Computed values

AgCuPtS2 (Cmc21) / r2SCAN+rVV10 / conventional cell volume (Z = 4): 339.6 Å³
Na₃S₃SeTa (Cm) / HSE06 / conventional cell volume: 470.4 Å³ / number of formula units Z: 2
CaIPZn (R3m) / PET-MAD-S 1.6+D3(BJ) (machine-learned potential) (remark: doubtful: it relaxed to a cell whose proportions differ from the given one's by over 8%) / conventional cell volume (hexagonal axes, 12 atoms): 307.1 Å³
Al₂Sr₃Zn₃ (Cmcm) / r2SCAN / conventional cell volume: 831.7 Å³ / number of formula units Z: 4
CdZn3O4 (P-43m) / PBEsol / conventional cell volume: 102.1 Å³ / number of formula units Z: 1
InMn₂Ru (F-43m) / MACE-MPA-0 (machine-learned potential) / conventional cell volume: 247.7 Å³ / number of atoms in the cell: 16
F₆Li₂NaW (R-3) / PBEsol (remark: doubtful: a missing or small moment may come from starting with too little spin, or none) / conventional cell volume (hexagonal axes): 363.6 Å³ / number of formula units Z: 3
GeBi4Te7 (P-3m1) / GFN1-xTB (tight binding) / conventional cell volume: 346.6 Å³ / number of atoms in the cell: 12
Hf3PdNi2Al3 (P-62m) / r2SCAN / conventional cell volume: 144.9 Å³ / number of formula units Z: 1
MnPd₆Rh₂ (C2/m) / PBEsol (remark: not the ground state) / conventional cell volume: 254.7 Å³ / number of formula units Z: 2
Pb₃Si (P3m1) / PET-MAD-S 1.6 (machine-learned potential) / conventional cell volume: 285.7 Å³ / number of formula units Z: 2
NiRhZn6 (Fmmm) / r2SCAN / conventional cell volume (Z = 4): 423.0 Å³
Ba₃O₇Ru₂ (I4/mmm) / PBEsol / conventional cell volume: 339.4 Å³ / number of atoms in the cell: 24
Mo₅Zr (P4/mmm) / PBEsol / conventional cell volume (6 atoms): 97.06 Å³
Ni₂Pd₃PtSi₃ (Amm2) / PET-OMat-S (machine-learned potential) / conventional cell volume (Z = 2): 242.0 Å³ / volume per atom: 13.45 Å³
AlInS₃ (P6₃/mmc) / PBE / conventional cell volume (10 atoms): 211.3 Å³
B₄Cr₃Mn (Pmm2) / r2SCAN / conventional cell volume (8 atoms): 66.48 Å³ / volume per atom: 8.310 Å³
CaLuSeS (R3m) / r2SCAN / conventional cell volume (hexagonal axes): 267.0 Å³ / number of formula units Z: 3
LaNa₁₄O₂₀Si₄Tc (I-4) / r2SCAN / conventional cell volume: 1042 Å³ / number of formula units Z: 2 / volume per atom: 13.03 Å³
CsO₄PZn (Pna2₁) / HSE06 / conventional cell volume: 479.6 Å³ / number of formula units Z: 4
CrFe4Ni3 (C2) / r2SCAN (remark: doubtful) / conventional cell volume: 184.8 Å³ / number of formula units Z: 2 / volume per atom: 11.55 Å³
Y6Au4AlGa (Fmmm) / PET-OMat-S (machine-learned potential) / conventional cell volume (48 atoms): 1121 Å³
InTe₂Y (R-3m) / WC / conventional cell volume (hexagonal axes, Z = 3): 382.3 Å³ / volume per atom: 31.85 Å³
YNiGa2Al4 (P4/mmm) / MACE-MPA-0 (machine-learned potential) / conventional cell volume: 140.0 Å³ / number of atoms in the cell: 8 / volume per atom: 17.50 Å³
O₆SnSr₂Ti (Fm-3m) / MACE-MPA-0 (machine-learned potential) / conventional cell volume: 519.8 Å³ / number of formula units Z: 4 / volume per atom: 13.00 Å³
ordered In₀.₅Al₀.₅PSe₄ (P222) / optB86b-vdW / conventional cell volume (12 atoms): 352.2 Å³
CdTe (Pnma) / optB88-vdW / conventional cell volume (8 atoms): 273.3 Å³
Ge₂N₂O (P6₃/m) / r2SCAN / conventional cell volume (30 atoms): 506.1 Å³
WC-type NNb / PBE / conventional cell volume: 21.73 Å³ / number of formula units Z: 1
Cu₅O₄Tl₃ (C2) / PBEsol / conventional cell volume (24 atoms): 421.5 Å³
Li₂Pb₂Te₃ (P-3m1) / r2SCAN / conventional cell volume (Z = 1): 212.1 Å³ / volume per atom: 30.30 Å³
Li4AuCuSb2 (R3m) / PBEsol / conventional cell volume (hexagonal axes): 389.5 Å³ / number of atoms in the cell: 24 / volume per atom: 16.23 Å³